DFT results

## AgNiIn2Bi2 (space group F222)
PET-OMat-S (machine-learned potential) results
cell volume V (24 atoms): 558.0 Å³

## Ag$_{2}$HgSnTeS$_{3}$ (space group Cm, No. 8)
r2SCAN+rVV10 results
cell volume V: 416.8 Å³
number of formula units Z: 2

## ScInY2O6 (space group R3)
PET-OMat-S (machine-learned potential) results
cell volume V (hexagonal axes, Z = 3): 407.2 Å³
volume per atom: 13.57 Å³

## cotunnite-type CaH2 (space group Pnma)
PW91 results
cell volume V (12 atoms): 141.9 Å³

## K$_{2}$MnPdI$_{6}$ (space group P2$_{1}$/c, No. 14)
r2SCAN+rVV10 results
cell volume V (20 atoms): 714.2 Å³
volume per atom: 35.71 Å³

## Nb$_{5}$Hf (space group C2/m, No. 12)
HSE results
cell volume V: 223.2 Å³
number of atoms in the cell: 12

## Ta$_{2}$Nb$_{2}$CN (space group Imm2, No. 44)
r²SCAN results
cell volume V (12 atoms): 165.7 Å³

## monoclinic I4 S2 Sb4 Se1 Te1 (space group Pm)
PBE+D3(BJ) results
cell volume V: 738.4 Å³
number of formula units Z: 2